{"compound": "BaAl2O4", "space_group": "Ama2", "method": "r²SCAN", "CV at 50 K [J/(mol K)]": 27.3, "CV at 100 K [J/(mol K)]": 56.0, "CV at 200 K [J/(mol K)]": 97.3, "CV at 298 K [J/(mol K)]": 123.2, "CV at 600 K [J/(mol K)]": 156.8, "CV at 1000 K [J/(mol K)]": 167.3}
{"compound": "Ti5CrRh4", "space_group": "P4/mmm", "method": "PBEsol+DMFT", "electronic specific heat coefficient Cel/T [mJ/(mol K²)]": 25.47}
{"compound": "SrMgGa2", "space_group": "Pnma", "method": "r²SCAN", "hull distance [meV atom⁻¹]": 30, "cohesive energy per atom [eV per atom]": 2.74, "density of states at the Fermi energy [per eV per atom]": 0.42, "γ_band [mJ/(mol K²)]": 3.96, "density ρ [g/cc]": 4.18}
{"compound": "Cd3Y4Fe2", "space_group": "P2/m", "system": "at the lattice parameters of Mg3Y4Fe2", "method": "PBEsol+DMFT", "electronic specific heat coefficient Cel/T [mJ/(mol K²)]": 61.956}
{"compound": "Nb2RhAu", "space_group": "P4/mmm", "method": "r²SCAN", "hull distance [meV atom⁻¹]": 1, "cohesive energy per atom [eV per atom]": 5.75, "density of states at the Fermi energy [per eV per atom]": 0.63, "γ_band [mJ/(mol K²)]": 5.92, "density ρ [g/cc]": 12.36, "E_form (SOC) [eV per atom]": -0.348}
{"compound": "amorphous Nb53Ti47 oxide", "method": "r2SCAN+rVV10", "remark": "a learned potential made the glass", "lattice vibrational entropy at 300 K [k_B per atom]": 2.20, "vibrational zero-point energy [meV atom⁻¹]": 73.4}
{"compound": "Ni2SnS4", "space_group": "Fd-3m", "method": "PBEsol+DMFT", "electronic specific heat coefficient Cel/T [mJ/(mol K²)]": 29.267}
{"compound": "LaMg5Ni", "space_group": "Cmcm", "method": "r²SCAN", "hull distance [meV atom⁻¹]": 7, "cohesive energy per atom [eV per atom]": 2.58, "density of states at the Fermi energy [per eV per atom]": 0.35, "γ_band [mJ/(mol K²)]": 5.74, "density ρ [g/cc]": 3.39}
{"compound": "HfPdAu2", "space_group": "Pmmn", "method": "r²SCAN", "hull distance [meV atom⁻¹]": 0.0, "cohesive energy per atom [eV per atom]": 4.98, "density of states at the Fermi energy [per eV per atom]": 0.39, "γ_band [mJ/(mol K²)]": 3.68, "density ρ [g/cc]": 16.36, "E_form (SOC) [eV per atom]": -0.672}
{"compound": "Y2Pt3Zn", "space_group": "Fmmm", "method": "r²SCAN", "hull distance [meV atom⁻¹]": 120, "cohesive energy per atom [eV per atom]": 5.50, "density of states at the Fermi energy [per eV per atom]": 0.62, "γ_band [mJ/(mol K²)]": 8.82, "density ρ [g/cc]": 11.39, "E_form (SOC) [eV per atom]": -1.009}
{"compound": "TiW3", "space_group": "Fm-3m", "method": "r²SCAN", "heat capacity at constant pressure (T = 300 K) [J/(mol K)]": 96.0, "specific heat c at T = 300 K [J/g·K]": 0.160, "electronic contribution to the heat capacity [J/(mol K)]": 2.0}
{"compound": "MoAgCl6", "space_group": "R-3", "system": "under uniaxial strain of +2% in the [1-100] direction", "method": "PBEsol+DMFT", "electronic specific heat coefficient Cel/T [mJ/(mol K²)]": 41.760}
{"compound": "LiHoGe", "space_group": "P-62m", "method": "r²SCAN", "CV at 50 K [J/(mol K)]": 21.3, "CV at 100 K [J/(mol K)]": 42.3, "CV at 200 K [J/(mol K)]": 61.2, "CV at 298 K [J/(mol K)]": 67.8, "CV at 600 K [J/(mol K)]": 72.9, "CV at 1000 K [J/(mol K)]": 74.1}
{"compound": "DyPd2In", "space_group": "Fm-3m", "method": "r²SCAN", "hull distance [meV atom⁻¹]": 0.0, "density of states at the Fermi energy [per eV per atom]": 0.48, "γ_band [mJ/(mol K²)]": 4.56, "density ρ [g/cc]": 10.66}
{"compound": "Heusler TiCo2Al", "space_group": "Fm-3m", "method": "PBEsol+DMFT", "electronic specific heat coefficient Cel/T [mJ/(mol K²)]": 17.576}
{"compound": "TiRuIr6", "space_group": "P4/mmm", "method": "r²SCAN", "hull distance [meV atom⁻¹]": 39, "cohesive energy per atom [eV per atom]": 7.09, "density of states at the Fermi energy [per eV per atom]": 0.79, "γ_band [mJ/(mol K²)]": 14.88, "density ρ [g/cc]": 19.06, "E_form (SOC) [eV per atom]": -0.376}
{"compound": "melt-quenched amorphous Ge17Sb27Se56", "method": "r2SCAN+rVV10", "remark": "a learned potential made the glass", "lattice vibrational entropy at 300 K [k_B per atom]": 5.18, "vibrational zero-point energy [meV atom⁻¹]": 23.9}
{"compound": "Nb2PtCu", "space_group": "C2/m", "method": "PBEsol+DMFT", "electronic specific heat coefficient Cel/T [mJ/(mol K²)]": 8.008}
{"compound": "Y5Ge2Bi", "space_group": "I4/mcm", "method": "r²SCAN", "hull distance [meV atom⁻¹]": 36, "cohesive energy per atom [eV per atom]": 4.71, "density of states at the Fermi energy [per eV per atom]": 0.64, "γ_band [mJ/(mol K²)]": 12.08, "density ρ [g/cc]": 6.20, "E_form (SOC) [eV per atom]": -0.870}
{"compound": "NdGa2Al2", "space_group": "I4/mmm", "method": "r²SCAN", "CV at 50 K [J/(mol K)]": 36.5, "CV at 100 K [J/(mol K)]": 77.0, "CV at 200 K [J/(mol K)]": 108.0, "CV at 298 K [J/(mol K)]": 116.5, "CV at 600 K [J/(mol K)]": 122.5, "CV at 1000 K [J/(mol K)]": 124.0}
{"compound": "VMo3S7Te", "space_group": "P3m1", "method": "PBEsol+DMFT", "electronic specific heat coefficient Cel/T [mJ/(mol K²)]": 12.44}
{"compound": "TaPd", "space_group": "P4/nmm", "method": "PBEsol+DMFT", "electronic specific heat coefficient Cel/T [mJ/(mol K²)]": 2.300}
{"compound": "TiAgAl3", "space_group": "P3m1", "method": "PBEsol+DMFT", "electronic specific heat coefficient Cel/T [mJ/(mol K²)]": 8.745}
{"compound": "La3Rh4Al2", "space_group": "C2/m", "method": "r²SCAN", "hull distance [meV atom⁻¹]": 60, "cohesive energy per atom [eV per atom]": 5.38, "density of states at the Fermi energy [per eV per atom]": 0.53, "γ_band [mJ/(mol K²)]": 11.34, "density ρ [g/cc]": 7.66}